Calculated properties

r2SCAN meta-GGA run on Ni2Cu2Ga (C2/m) finished: elastic constant (C46) = -16.4 GPa
r2SCAN meta-GGA run on CuZn2(AsO4)2 (P-1, No. 2) finished: elastic constant (C44) = 44.0 GPa, elastic constant (C55) = 34.7 GPa, elastic constant (C66) = 56.2 GPa, elastic constant (C14) = -12.8 GPa, elastic constant (C15) = 31.5 GPa, elastic constant (C16) = -3.8 GPa
r2SCAN meta-GGA run on Sc3MgZn4 (I4/mmm, No. 139) finished: elastic constant (C11) = 156 GPa, elastic constant (C12) = 10.5 GPa, elastic constant (C13) = 61.6 GPa, elastic constant (C33) = 115 GPa, elastic constant (C44) = 71.9 GPa, elastic constant (C66) = 35.1 GPa
r2SCAN meta-GGA run on cubic sodium thiophosphate finished: elastic constant (C11) = 51.3 GPa, elastic constant (C12) = 14.5 GPa, elastic constant (C44) = 1.3 GPa
r2SCAN meta-GGA run on SrPdAl5 (P4/mmm, No. 123) finished: elastic constant (C11) = 164 GPa, elastic constant (C12) = 24.2 GPa, elastic constant (C13) = 32.5 GPa, elastic constant (C33) = 157 GPa, elastic constant (C44) = 55.0 GPa, elastic constant (C66) = 44.1 GPa
r2SCAN meta-GGA run on Ba2Pt2Cu (Immm, No. 71) finished: elastic constant (C44) = 17.6 GPa, elastic constant (C55) = 14.9 GPa, elastic constant (C66) = 34.8 GPa
r2SCAN meta-GGA run on ZrTi2Ni3PdAs4 (Pm, No. 6) finished: elastic constant (C44) = 66.6 GPa, elastic constant (C55) = 53.8 GPa, elastic constant (C66) = 77.7 GPa, elastic constant (C15) = 4.6 GPa, elastic constant (C25) = -1.6 GPa, elastic constant (C35) = 5.8 GPa
r2SCAN meta-GGA run on SrP7 (P2_1/c, No. 14) finished: elastic constant (C46) = 13.2 GPa
r2SCAN meta-GGA run on YNiRuSi2 (I-4m2, No. 119) finished: elastic constant (C11) = 256 GPa, elastic constant (C12) = 118 GPa, elastic constant (C13) = 103 GPa, elastic constant (C33) = 248 GPa, elastic constant (C44) = 104 GPa, elastic constant (C66) = 125 GPa
r2SCAN meta-GGA run on ScAg3 (Pmmn, No. 59) finished: elastic constant (C11) = 176 GPa, elastic constant (C12) = 64.9 GPa, elastic constant (C13) = 59.6 GPa, elastic constant (C22) = 139 GPa, elastic constant (C23) = 83.0 GPa, elastic constant (C33) = 165 GPa
r2SCAN meta-GGA run on Mg3Ga2 (P4/mbm, No. 127) finished: elastic constant (C11) = 85.3 GPa, elastic constant (C12) = 38.3 GPa, elastic constant (C13) = 43.3 GPa, elastic constant (C33) = 56.3 GPa, elastic constant (C44) = 28.4 GPa, elastic constant (C66) = 40.9 GPa
r2SCAN meta-GGA run on η-Mo6Ni6C finished: elastic constant (C11) = 473 GPa, elastic constant (C12) = 187 GPa, elastic constant (C44) = 123 GPa
r2SCAN meta-GGA run on Sc8Ag2Sn (C2/m, No. 12) finished: elastic constant (C44) = 40.2 GPa, elastic constant (C55) = 25.6 GPa, elastic constant (C66) = 43.4 GPa, elastic constant (C15) = -11.2 GPa, elastic constant (C25) = 7.4 GPa, elastic constant (C35) = 4.5 GPa
r2SCAN meta-GGA run on Ba2Cu(AsO4)2 (P-1, No. 2) finished: elastic constant (C44) = 17.2 GPa, elastic constant (C55) = 33.5 GPa, elastic constant (C66) = 35.0 GPa, elastic constant (C14) = 0.3 GPa, elastic constant (C15) = -9.8 GPa, elastic constant (C16) = -19.6 GPa
r2SCAN meta-GGA run on V2Ru3Ir (P2/m) finished: elastic constant (C44) = 118 GPa, elastic constant (C55) = 121 GPa, elastic constant (C66) = 161 GPa, elastic constant (C15) = -24.5 GPa, elastic constant (C25) = 15.1 GPa, elastic constant (C35) = -13.7 GPa
r²SCAN+rVV10 run on Al2Te5 (I4/m) finished: elastic constant (C16) = -5.4 GPa
r²SCAN+U run on Sr2YCu2CoO7 (Ima2, No. 46) finished: elastic constant (C11) = 191 GPa, elastic constant (C12) = 75.6 GPa, elastic constant (C13) = 70.3 GPa, elastic constant (C22) = 243 GPa, elastic constant (C23) = 89.6 GPa, elastic constant (C33) = 261 GPa
r2SCAN meta-GGA run on CaAgAu3 (Cmcm) (remark: elastically unstable) finished: elastic constant (C11) = 145 GPa, elastic constant (C12) = 66.1 GPa, elastic constant (C13) = 42.3 GPa, elastic constant (C22) = 141 GPa, elastic constant (C23) = 66.1 GPa, elastic constant (C33) = 116 GPa
r2SCAN meta-GGA run on Ba2Pt3Zn6 (P-62m, No. 189) finished: elastic constant (C11) = 104 GPa, elastic constant (C12) = 50.5 GPa, elastic constant (C13) = 41.2 GPa, elastic constant (C33) = 72.6 GPa, elastic constant (C44) = 17.9 GPa
r²SCAN+U and HSE06 run on CuInCr4Se8 (F-43m) finished: elastic constant (C11) = 106 GPa, elastic constant (C12) = 57.7 GPa, elastic constant (C44) = 40.4 GPa
r²SCAN+rVV10 run on C22H24Cd2N10O12S2 (P-1, No. 2) finished: elastic constant (C45) = 0.8 GPa, elastic constant (C46) = -2.3 GPa, elastic constant (C56) = -0.5 GPa
r2SCAN meta-GGA run on V6CrPt (Amm2) finished: elastic constant (C44) = 98.5 GPa, elastic constant (C55) = 62.7 GPa, elastic constant (C66) = 72.7 GPa
r2SCAN meta-GGA run on BaCaLaSbO6 (P-1, No. 2) finished: elastic constant (C45) = -6.3 GPa, elastic constant (C46) = -4.8 GPa, elastic constant (C56) = 9.3 GPa
r2SCAN meta-GGA run on Nb2Rh3Zn (P4/mmm) finished: elastic constant (C11) = 298 GPa, elastic constant (C12) = 161 GPa, elastic constant (C13) = 187 GPa, elastic constant (C33) = 302 GPa, elastic constant (C44) = 99.6 GPa, elastic constant (C66) = 63.2 GPa